Computed values

At the DFT-LDA level, ZrV₄W (F-43m, no. 216) (under 6 GPa) shows an electronic DOS in a window of about ±0.2 eV centered on the Fermi energy of 1.338 states/eV per atom. According to DFT (PBEsol), NiCuPb₂ (P-3m1, no. 164) (in the unit cell of NiCuSb₂) has an electronic DOS in a window of about ±0.2 eV centered on the Fermi energy of 0.457 states/eV per atom and an average band velocity magnitude at EF of 8.060 10⁵ m/s. According to rSCAN, Sr₂AuCu (R3m, no. 160) has an electronic DOS in a window of about ±0.2 eV centered on the Fermi energy of 0.532 states/eV per atom. According to rev-vdW-DF2, Nb2VS4Te2 (P3m1) has an electronic DOS in a window of about ±0.2 eV centered on the Fermi energy of 0.907 states/eV per atom, a spin polarization near the Fermi level of 1.92 % and a largest on-site spin moment of 0.838 μ_B. At the DFT (PBEsol) level, Nb5CN4 (R-3m) (at 15 GPa) shows an electronic DOS in a window of about ±0.2 eV centered on the Fermi energy of 0.414 states/eV per atom. At the r2SCAN+SOC level, a (100)-oriented surface of CaIrB (C2/m, no. 12) (t_film = 10.4 Å) shows an electronic DOS in a window of about ±0.2 eV centered on the Fermi energy of 0.335 states/eV per atom. At the mBEEF level, Ta₂CAs (R3m, no. 160) shows an electronic DOS in a window of about ±0.2 eV centered on the Fermi energy of 0.418 states/eV per atom and an average band velocity magnitude at EF of 6.079 10⁵ m/s. At the r2SCAN+D3(BJ)-ATM+SOC level, the (110) surface of TaCu5 (P4/mmm) (5.7 Å film) (remark: doubtful) shows an electronic DOS in a window of about ±0.2 eV centered on the Fermi energy of 0.495 states/eV per atom. According to mBEEF, a (001)-oriented surface of CaZrP (P4/nmm, no. 129) (t_film = 7.7 Å) has an electronic DOS in a window of about ±0.2 eV centered on the Fermi energy of 0.249 states/eV per atom. At the LAK level, La₂Mo₂C₃ (C2/m, no. 12) ((100)-plane biaxial strain: +3%) (remark: doubtful: the average over energy may be far from the value at the Fermi level itself, and can even change the other way) shows an electronic DOS in a window of about ±0.2 eV centered on the Fermi energy of 0.403 states/eV per atom. According to DFT (PBEsol), RhSn₂ (Fm-3m, no. 225) (in the unit cell of PtSn₂) has an electronic DOS in a window of about ±0.2 eV centered on the Fermi energy of 0.428 states/eV per atom and an average band velocity magnitude at EF of 7.846 10⁵ m/s. At the DFT (PBEsol) level, CdZn₂Ga (P4/mmm, no. 123) (in the unit cell of AuZn₂Ga) shows an electronic DOS in a window of about ±0.2 eV centered on the Fermi energy of 0.245 states/eV per atom, a Drude plasma energy ħω_p averaged over directions of 9.367 eV, an ab-plane unscreened plasma frequency of 10.60 eV, a Drude plasma energy ħω_p along the c axis of 6.210 eV, a ⟨ρλ⟩ (orientational average) of 8.356 10⁻¹⁶ Ω m² and a product of resistivity and electron mean free path in the ab plane of 6.705 10⁻¹⁶ Ω m².